| formula | space group | functional | result |
|---|---|---|---|
| ordered NiGa<sub>0.5</sub>Al<sub>0.5</sub> | Fm-3m | r2SCAN | shear modulus 66.6 GPa; Young's modulus 178 GPa; Poisson ratio 0.33; density 7.53 g/cm³; hydrostatic bulk modulus 179 GPa; universal anisotropy index 3.3 |
| Al<sub>3</sub>PdSc<sub>3</sub>Si<sub>2</sub> | P-62m | r²SCAN+rVV10 | shear modulus 79 GPa; Young's modulus 193 GPa |
| DyPd2Sn | Fm-3m, cubic | r2SCAN | shear modulus 23.8 GPa; Young's modulus 66.9 GPa; Poisson ratio 0.41; density 10.7 g/cm³; hydrostatic bulk modulus 121 GPa; universal anisotropy index 0.01 |
| Mo<sub>2</sub>O<sub>7</sub>Zn | P2<sub>1</sub> | r2SCAN | shear modulus 9.3 GPa; Young's modulus 19.4 GPa; Poisson ratio 0.04; density 4.09 g/cm³; hydrostatic bulk modulus 5.5 GPa; universal anisotropy index 2.2 |
| C14H13CoNO7 | #2 | r²SCAN+rVV10 | shear modulus 6.4 GPa; Young's modulus 17.4 GPa; Poisson ratio 0.35; density 1.88 g/cm³; hydrostatic bulk modulus 17.3 GPa; universal anisotropy index 13 |
| B<sub>15</sub>Cu<sub>16</sub>InS<sub>32</sub> | P-4 | r2SCAN | shear modulus 63 GPa; Young's modulus 160 GPa |
| GeNiSc | Pnma | r2SCAN | shear modulus 68.7 GPa; Young's modulus 176 GPa; Poisson ratio 0.28; density 6.34 g/cm³; hydrostatic bulk modulus 132 GPa; universal anisotropy index 0.22 |
| MnTa<sub>6</sub>W<sub>5</sub> | Immm | r2SCAN | shear modulus 89.3 GPa; Young's modulus 228 GPa; Poisson ratio 0.28; density 17.2 g/cm³ |
| PtRh<sub>2</sub>Te<sub>6</sub> | P-31m | r²SCAN+rVV10 | shear modulus 28.2 GPa; Young's modulus 73.0 GPa; Poisson ratio 0.30; density 8.84 g/cm³; hydrostatic bulk modulus 55.0 GPa; universal anisotropy index 0.67 |
| CrVWO6 | P42nm | r²SCAN+U | shear modulus 99 GPa; Young's modulus 258 GPa |
| O<sub>4</sub>RhTa | I4<sub>1</sub>md | r2SCAN | shear modulus 93.9 GPa; Young's modulus 250 GPa; Poisson ratio 0.33; density 8.58 g/cm³; hydrostatic bulk modulus 249 GPa; universal anisotropy index 2.5 |
| Sr2YCo2GaO7 | Ima2 | r²SCAN+U | shear modulus 45.5 GPa; Young's modulus 120 GPa; Poisson ratio 0.32; density 5.40 g/cm³; hydrostatic bulk modulus 112 GPa; universal anisotropy index 0.62 |
| Nd<sub>4</sub>O<sub>22</sub>Si<sub>4</sub>V<sub>5</sub> | P-1 | r²SCAN+U | shear modulus 82 GPa; Young's modulus 211 GPa |
| Br<sub>3</sub>NbSe | P2/c | r²SCAN+rVV10 | shear modulus 6 GPa; Young's modulus 17 GPa |
| Mg6Al7 | R-3m | r2SCAN | shear modulus 25.7 GPa; Young's modulus 67.7 GPa; Poisson ratio 0.32; density 2.24 g/cm³; hydrostatic bulk modulus 61.1 GPa; universal anisotropy index 0.44 |
| H<sub>6</sub>IrRbSr | F-43m | r2SCAN | shear modulus 16.4 GPa; Young's modulus 42.7 GPa; Poisson ratio 0.30; density 4.96 g/cm³; hydrostatic bulk modulus 35.5 GPa; universal anisotropy index 0.12 |
| Bi<sub>2</sub>O<sub>6</sub>Se | Ccce | r2SCAN | shear modulus 41.6 GPa; Young's modulus 111 GPa; Poisson ratio 0.33; density 7.86 g/cm³; hydrostatic bulk modulus 108 GPa; universal anisotropy index 0.12 |
| rock-salt HoTe | - | r²SCAN+rVV10 | shear modulus 26.2 GPa; Young's modulus 70.2 GPa; Poisson ratio 0.34; density 8.65 g/cm³; hydrostatic bulk modulus 73.6 GPa; universal anisotropy index 10 |
| Ge<sub>3</sub>Se<sub>2</sub>Te | P3m1 | r²SCAN+rVV10 | shear modulus 27 GPa; Young's modulus 67 GPa |
| PS<sub>2</sub>Zr<sub>2</sub> | R-3m | r2SCAN | shear modulus 24 GPa; Young's modulus 58 GPa |
| Ga<sub>3</sub>Mg<sub>4</sub>Pt | Pmm2 | r2SCAN | shear modulus 29.8 GPa; Young's modulus 76.9 GPa; Poisson ratio 0.29; density 5.66 g/cm³; hydrostatic bulk modulus 54.3 GPa; universal anisotropy index 2.0 |
| CNb<sub>2</sub>Sb MAX phase | P6<sub>3</sub>/mmc | r2SCAN | shear modulus 84.3 GPa; Young's modulus 219 GPa; Poisson ratio 0.30; density 8.31 g/cm³; hydrostatic bulk modulus 177 GPa; universal anisotropy index 0.46 |
| ZrCoAs | Pnma | r2SCAN | shear modulus 95.1 GPa; Young's modulus 240 GPa; Poisson ratio 0.26; density 8.27 g/cm³; hydrostatic bulk modulus 168 GPa; universal anisotropy index 0.15 |
| As<sub>2</sub>S<sub>5</sub> | Fdd2 | r²SCAN+rVV10 | shear modulus 7.0 GPa; Young's modulus 17.3 GPa; Poisson ratio 0.24; density 2.67 g/cm³; hydrostatic bulk modulus 9.5 GPa; universal anisotropy index 5.5 |
| Sc3Pd2Ga | P4/mmm | r2SCAN | shear modulus 36.7 GPa; Young's modulus 98.7 GPa; Poisson ratio 0.34; density 6.36 g/cm³; hydrostatic bulk modulus 106 GPa; universal anisotropy index 1.2 |
| Pd8Pt2Te | C2/m | r2SCAN | shear modulus 39.4 GPa; Young's modulus 110 GPa; Poisson ratio 0.40; density 13.3 g/cm³; hydrostatic bulk modulus 186 GPa; universal anisotropy index 2.0 |
| Ru<sub>4</sub>Y<sub>5</sub>Zn | P4/mmm | r2SCAN | shear modulus 43.2 GPa; Young's modulus 113 GPa; Poisson ratio 0.31; density 7.52 g/cm³; hydrostatic bulk modulus 98.8 GPa; universal anisotropy index 0.23 |
| Ir<sub>2</sub>Zn<sub>11</sub> | I-43m | r2SCAN | shear modulus 53.4 GPa; Young's modulus 140 GPa; Poisson ratio 0.31; density 9.99 g/cm³; hydrostatic bulk modulus 123 GPa; universal anisotropy index 0.21 |
| Al<sub>2</sub>Pd<sub>2</sub>Y | P4/nmm | r2SCAN | shear modulus 21.8 GPa; Young's modulus 61.6 GPa; Poisson ratio 0.41; density 6.43 g/cm³; hydrostatic bulk modulus 114 GPa; universal anisotropy index 2.3 |
| C<sub>2</sub>KSb | Cmcm | r2SCAN | shear modulus 32 GPa; Young's modulus 78 GPa |
| B<sub>5</sub>Er<sub>3</sub>O<sub>12</sub> | Pmna | r2SCAN | shear modulus 123 GPa; Young's modulus 309 GPa |
| Au<sub>2</sub>Ga<sub>9</sub>Y<sub>3</sub> | Immm | r2SCAN | shear modulus 45.7 GPa; Young's modulus 117 GPa; Poisson ratio 0.28; density 8.12 g/cm³; hydrostatic bulk modulus 89.6 GPa; universal anisotropy index 0.34 |